Simulation summary

When NiBaSi3 in #107 is calculated with r²SCAN, the avg. Im ε_inter for λ from 800 to 2500 nm is 30.
When GaRu3 in #225 is calculated with LDA, the net spin moment is 0.29 μB/atom.